Calculated properties

With DFT-PBEsol, we obtain for CuAu₂AgIn (space group No. 156) a cell volume V of 91.29 Å³ and a number of atoms in the cell of 5.

Calculations on Ti3Ir (space group Cmcm) with optPBE-vdW yield a unit cell volume of 252.6 Å³ and a number of formula units Z of 4.

Calculations on MnTa2F12 (space group P-1) with rVV10 yield a cell volume V of 212.9 Å³ and a number of atoms in the cell of 15.

With HSEsol, we obtain for TiNbSi₂As₂ (space group No. 99) a volume of the conventional unit cell (6 atoms) of 92.12 Å³.

Calculations on Au2HgSiSTe3 (space group Cm) with DFT-PBEsol yield a conventional cell volume (16 atoms) of 440.3 Å³ and a volume per atom of 27.52 Å³.

Calculations on Ti₂CuAl (space group No. 47) with optB88-vdW yield a volume of the conventional unit cell of 121.4 Å³ and a number of formula units Z of 2.

Calculations on InScTl₂Se₄ (space group No. 10) with DFT-r2SCAN yield a unit-cell volume of 215.0 Å³, a number of formula units Z of 1 and a volume per atom of 26.88 Å³.

With SevenNet-0 (machine-learned potential), we obtain for TlNbOF₄ (space group No. 5) a unit cell volume (14 atoms) of 303.5 Å³ and a volume per atom of 21.68 Å³.

With DFT-r2SCAN, we obtain for Sm₃(BO₃)S₃ (space group No. 2) a cell volume (20 atoms) of 349.0 Å³.

Calculations on elemental ruthenium (space group No. 225) with DFT (LDA) yield a volume of the unit cell (4 atoms) of 52.29 Å³ and a volume per atom of 13.07 Å³.

Calculations on Pb₂STe (space group No. 12) with DFT-PBEsol yield a cell volume (24 atoms) of 704.5 Å³.

Calculations on cupric telluride (space group No. 156) with r2SCAN+D4 yield a cell volume of 332.4 Å³, a number of atoms in the cell of 14 and a volume per atom of 23.74 Å³.